Calculated properties

Q: What does r²SCAN+rVV10 with HSE06 band edges give for H in an interstitial position (H$_{i}$) in AgMgGaSe$_{3}$ [Cm] (at the allowed chemical potentials that minimize its formation energy)?
A: The midgap formation energy is 1.45 eV.

Task: estimate the r²SCAN+rVV10 result for Cu2(OH)3Cl [P21/m].
Answer: exfoliation energy (E$_{exf}$) 45.0 meV/Å^2, E$_{exfoliation}$ 85 meV atom⁻¹, exfoliation energy without layer relaxation 54.4 meV/Å^2 and monolayer ionization energy 5.43 eV

Task: estimate the r²SCAN+U result for LiCuPtO$_{4}$ [Imma].
Answer: DOS at the Fermi level 0.38 per eV per atom

Q: What does r2SCAN meta-GGA give for LaMg$_{9}$Ag$_{3}$ [C2/m]?
A: The unscreened Drude plasma frequency ħω_p is 3.98 eV, the minimum Drude plasma frequency over polarization directions is 3.63 eV, the lowest plasmon energy is 10.05 eV, the localised surface plasmon Q factor (−ε$_{1}$/ε$_{2}$) for 633 nm light is 0.90, the solar absorptance α$_{s}$ (opaque) is 27 % and the T$_{vis}$ of a 10 nm film is 27 %.

Q: What does r²SCAN+rVV10 give for AgHgCl$_{4}$ [P2$_{1}$/c] (for T = 300 K)?
A: The cubic force at classical thermal amplitudes (% of harmonic) is 24, the four-phonon percentage of the total scattering rate of heat-carrying phonons is 22 and the percentage of κ$_{lat}$ carried by phonon coherences is 13.

Task: estimate the r2SCAN meta-GGA result for CuAl$_{3}$P$_{2}$Se$_{2}$ [P$\bar{4}$m2].
Answer: vibrational frequency with the highest IR intensity 430 1/cm, I$_{IR}$ of the strongest band 1542 km/mol, sum of IR intensities 2959 km/mol and highest LO frequency of the IR-active modes 485 1/cm

Q: What does r²SCAN+rVV10 give for RhNiAl$_{2}$ [P4/mmm]?
A: The enthalpy of formation is -0.86 eV atom⁻¹.

Task: estimate the r2SCAN meta-GGA result for Y$_{5}$Si$_{2}$Bi [I4/mcm].
Answer: DOS at the Fermi level 0.69 per eV per atom

Task: estimate the r2SCAN meta-GGA result for La$_{3}$Mg$_{2}$Au$_{3}$In [Amm2].
Answer: Bader partial charge averaged over La sites 1.44 e, Bader partial charge averaged over Mg sites 1.35 e, Bader partial charge averaged over Au sites -2.20 e and Bader partial charge averaged over In sites -0.41 e

Task: estimate the r2SCAN meta-GGA result for Ta4CoAl [P4/mcc].
Answer: Bader partial charge averaged over Ta sites 0.50 e and Bader partial charge averaged over Co sites -1.47 e

Q: What does DFT (PBEsol) give for Sc$_{2}$Co$_{3}$Pt [R$\bar{3}$m]?
A: The lattice parameter along the a axis is 4.798 angstrom and the cell parameter along the c axis is 12.68 angstrom.

Q: What does r2SCAN meta-GGA give for ScMgNiRu [F$\bar{4}$3m]?
A: The real permittivity ε′ at 633 nm is -6.7 and the imaginary part of the dielectric function at 633 nm is 14.

When PbO (phase not stated) is measured, the static permittivity is 25.9 (298 K, at 100 MHz).
Q: What does r²SCAN and r²SCAN+rVV10 give for lead monoxide [Pnma]?
A: The static dielectric constant κ is 34.7.

Q: What does r2SCAN meta-GGA give for the (010) surface of ordered In$_{0.5}$Al$_{0.5}$N [Pmc2$_{1}$] (InN termination above Al, from the bulk band edges)?
A: The E$_{vac}$ − E$_{CBM}$ is 3.71 eV.

Task: estimate the OFR2 result for V$_{5}$Ru [Cmmm].
Answer: density of electronic states g(E) within roughly 0.4 eV on either side of the Fermi level 1.050 states/eV per atom

Q: What does r²SCAN+rVV10 give for C$_{14}$H$_{14}$Br$_{2}$N$_{4}$Pb [P2/c]?
A: The density is 2.20 g cm⁻³.

Task: estimate the r²SCAN+rVV10 result for the (0001) surface of BaSrAg2P2 [P-3m1] (ending in half a plane of Sr over AgP) (remark: The ionisation energy lies outside the usual range, so it may be wrong).
Answer: work function Φ 1.64 eV

Q: What does r2SCAN meta-GGA give for LiAgCdGeS$_{4}$ [I$\bar{4}$]?
A: The B$_{0}$ is 50 GPa.

Task: estimate the r2SCAN meta-GGA result for Ti$_{8}$CoNi$_{3}$ [P4/mmm].
Answer: logarithmic volume derivative of the magnetic moment 2.43 and bulk modulus B 148 GPa

Task: estimate the r2SCAN meta-GGA result for VPd$_{5}$Au$_{2}$ [I4/mmm].
Answer: (ρλ)_max (worst transport axis) 19.6 ×10⁻¹⁶ Ω m²

Task: estimate the HSE06 hybrid DFT result for RbUCl$_{6}$ [R$\bar{3}$m].
Answer: computed E$_{gap}$ 3.49 eV

Q: What does HSE06+D3 give for Sn$_{2}$PtS$_{3}$Se$_{3}$ [P3m1] (+1.6% (0001) biaxial strain, out-of-plane dimension fixed)?
A: The mean NN distance is 2.565 angstrom, the d$_{min}$(Se–first shell) is 2.493 angstrom and the maximum first-shell Se–neighbour separation r$_{max}$ is 2.680 angstrom.

Task: estimate the r²SCAN+rVV10 result for C$_{6}$H$_{16}$BrN [P2$_{1}$].
Answer: enthalpy of formation -0.26 eV atom⁻¹

Task: estimate the r²SCAN+SOC result for CsSrCl3 [P4/mbm].
Answer: r2SCAN gap with SOC 5.99 eV

Task: estimate the r²SCAN+SOC result for Cd incorporated on the W sublattice (Cd$_{W}$) in WPt$_{2}$ [Immm] (site fraction 1/9).
Answer: density of electronic states g(E) within roughly 0.4 eV on either side of the Fermi level 0.525 states/eV per atom

Q: What does r2SCAN meta-GGA give for CuCrHfS$_{4}$ [P2$_{1}$/m]?
A: The V$_{zz}$ at the Cu nucleus is -0.45 ×10²¹ V/m², the EFG asymmetry parameter η at the Cu site is 0.73, the absolute value of the nuclear quadrupole coupling constant of copper is 2.38 MHz, the highest nuclear quadrupole resonance frequency of copper is 1.29 MHz, the V$_{zz}$ at the Cr nucleus is -0.75 ×10²¹ V/m² and the EFG asymmetry parameter η at the Cr site is 0.05.

Task: estimate the r²SCAN with HSE06 band edges result for antisite Sc on the vanadium sublattice (Sc$_{V}$) in zircon-type scandium vanadate [I4$_{1}$/amd] (at the allowed chemical potentials that minimize its formation energy).
Answer: formation energy in the +4 charge state with the Fermi level at the valence band maximum 0.49 eV, formation energy in the +3 charge state with the Fermi level at the valence band maximum 0.56 eV, formation energy in the +2 charge state with the Fermi level at the valence band maximum 1.84 eV, formation energy in the +1 charge state with the Fermi level at the valence band maximum 2.95 eV and formation energy in the -2 charge state with the Fermi level at the valence band maximum 8.27 eV

Task: estimate the r²SCAN+SOC result for Zn$_{2}$Ge$_{2}$As$_{3}$P [C2] (remark: The undoped crystal's own electrons and holes change the coefficient by 10 μV/K or more up to 10¹⁸ per cm³ at 900 K, and the second set's often at heavier doping and lower temperature too. Those values hang on the gap, and on giving electrons and holes the same relaxation time. r2SCAN usually makes a gap too narrow. HSE06 gives these bands a gap of 1.30 eV).
Answer: 600 K intrinsic carrier concentration 3.2e+15 cm^-3 and 900 K intrinsic carrier concentration 1.6e+17 cm^-3

Task: estimate the HISS result for Ga$_{4}$AlAs$_{3}$Sb$_{2}$ [R3m] (+2.4% (10$\bar{1}$0) biaxial strain, out-of-plane dimension fixed).
Answer: computed minimum direct energy gap 0.430 eV, E(ε) − E(0) 15.19 meV atom⁻¹ and ⟨σ$_{∥}$⟩ (tension positive) 3.863 GPa

Q: What does r2SCAN meta-GGA give for Cd$_{3}$UO$_{6}$ [R$\bar{3}$]?
A: The computed minimum vertical band gap in the presence of SOC is 1.84 eV.

Q: What does r²SCAN+U shifted to the HSE06 gap give for Sr$_{3}$Hf$_{2}$VO$_{9}$ [C2/m]?
A: The index of refraction at 589 nm for light polarized 45° from the c-axis is 2.04, the real part of the refractive index at 589 nm with the electric field 17° off the b axis is 2.04 and the refractive index at 589 nm for light polarized at 43° to a is 2.13.

Q: What does r2SCAN meta-GGA give for BaIn$_{2}$GaSn [Imm2]?
A: The reflectivity for light of wavelength 450 nm is 62 %, the reflectivity for light of wavelength 550 nm is 59 %, the reflectivity for light of wavelength 633 nm is 58 % and the reflectivity for light of wavelength 650 nm is 57 %.